Calculated properties

Crystal, Space group, Method, Result
Ni-Sn compound Ni5Sn, "C2/m, no. 12", DFT (r2SCAN), unit cell volume 142.8 Å³; number of atoms in the cell 12
ordered W0.5Mo0.5Si2, "Cmmm, no. 65", DFT (PBE), unit cell volume 164.0 Å³; number of atoms in the cell 12; volume per atom 13.66 Å³
magnesium ruthenium phosphide MgRuP2, "R3m, no. 160", DFT (PBE), "unit cell volume (hexagonal axes, 12 atoms) 249.7 Å³"
Ir-Cu-Zn compound IrCuZn2, "Cmmm, no. 65", DFT (r2SCAN), unit cell volume (8 atoms) 105.0 Å³
lanthanum platinum palladium phosphide La2Pt2Pd2P3, "I-4m2, no. 119", DFT (r2SCAN), unit cell volume (18 atoms) 340.0 Å³
scandium gallium sulfide Sc2GaS, "C2/m, no. 12", MACE-MPA-0 (machine-learned potential), unit cell volume 155.1 Å³; number of atoms in the cell 8
Cu2ClBr, Pmc21, PET-OMAD-S (machine-learned potential), unit cell volume (8 atoms) 160.6 Å³
aluminium titanate (Al2TiO5), "Pnnm, no. 58", DFT (r2SCAN), unit cell volume (Z = 4) 374.0 Å³; volume per atom 11.69 Å³
AuLa3SiSe7, "P6_3, no. 173", r2SCAN+rVV10, unit cell volume (24 atoms) 615.8 Å³; volume per atom 25.66 Å³
OsF2I2, "Cmmm, no. 65", rVV10, unit cell volume 230.7 Å³; number of atoms in the cell 10
calcium manganese palladium oxide CaMnPd2O6, "C2/m, no. 12", r2SCAN+U, unit cell volume 265.6 Å³; number of formula units Z 2
SnGe3O8, "Cmmm, no. 65", DFT (r2SCAN), unit cell volume 239.5 Å³; number of formula units Z 2
LiNbO3-type magnesium metatitanate, -, PET-OMAD-S+D3(BJ) (machine-learned potential), unit cell volume (hexagonal axes) 297.7 Å³; number of formula units Z 6; volume per atom 9.923 Å³
BaSb2Te4, "Fdd2, no. 43", r2SCAN+rVV10, unit cell volume (Z = 8) 2040 Å³
calcium palladium germanide Ca3Pd7Ge4, "C2/m, no. 12", DFT (r2SCAN), unit cell volume (Z = 2) 501.8 Å³
RaSeS, "Fmmm, no. 69", r2SCAN+rVV10, unit cell volume (24 atoms) 755.5 Å³
pyrite iridium dioxide, -, DFT (r2SCAN), unit cell volume 117.8 Å³; number of atoms in the cell 12
Sr-La compound SrLa2, "P-3m1, no. 164", DFT (r2SCAN), unit cell volume (3 atoms) 133.1 Å³
CaCu2AgZn2, P-3m1, r2SCAN+rVV10, unit cell volume 102.0 Å³; number of atoms in the cell 6; volume per atom 16.99 Å³
bismuth(III) arsenate (BiAsO4), "P2_1/m, no. 11", r2SCAN+D4, unit cell volume 174.6 Å³; number of atoms in the cell 12
La3FeSb, P4mm, r2SCAN+rVV10, unit cell volume 141.2 Å³; number of atoms in the cell 5
scandium plutonium chloride ScPuCl5, "C2/c, no. 15", r2SCAN+rVV10, unit cell volume 742.6 Å³; number of atoms in the cell 28
In2WSbO8, "Cmmm, no. 65", hybrid DFT (HSE06), unit cell volume 294.7 Å³; number of atoms in the cell 24
Li3N, P6/mmm, r2SCAN+rVV10, unit cell volume 43.53 Å³; number of formula units Z 1
titanium tin sulfide Ti2SnS6, "P-31m, no. 162", DFT (LDA), unit cell volume (Z = 1) 169.5 Å³; volume per atom 18.83 Å³
LiZr2S4, P2/m, DFT (r2SCAN), unit cell volume (7 atoms) 142.6 Å³
hafnium zirconium gallium antimonide Hf2Zr4GaSb2, "Amm2, no. 38", HISS, unit cell volume 386.2 Å³; number of formula units Z 2
Sc5PdGe4, P4/mmm, vdW-DF2, unit cell volume (Z = 1) 201.9 Å³
magnesium carbodiimide (MgCN2), "P6_3/mmc, no. 194", DFT (r2SCAN), unit cell volume (8 atoms) 86.84 Å³
La2Rh3PdGa4, P-4m2, DFT (r2SCAN), unit cell volume (Z = 1) 189.5 Å³; volume per atom 18.95 Å³
BaCsAs2P5, "P2_1, no. 4", DFT (PBEsol), unit cell volume 554.9 Å³; number of formula units Z 2
stannite-type GaCuZn2S4, -, DFT (PBEsol), unit cell volume (16 atoms) 300.2 Å³